Crystal  Symmetry  Functional  Unit cell volume [Å³]  Number of atoms in the cell
cubic AgRh  #221  PBEsol  30.55  2